Simulation summary

Crystal	Space group	Functional	Result
cubic potassium hexafluoroplatinate(IV) (K2PtF6)	Fm-3m	r2SCAN+rVV10	volume of the conventional unit cell (Z = 4) 538.9 Å³
monoclinic Ag3RhF6	C2/m	DFT-r2SCAN	volume of the conventional unit cell (Z = 2) 275.8 Å³
rhombohedral Al5P2AsSb2	R3m	optB88-vdW	volume of the conventional unit cell (hexagonal axes, 30 atoms) 745.1 Å³; volume per atom 24.84 Å³
tetragonal Ga3As2Sb	I-4m2	DFT-PBE	volume of the conventional unit cell (12 atoms) 309.1 Å³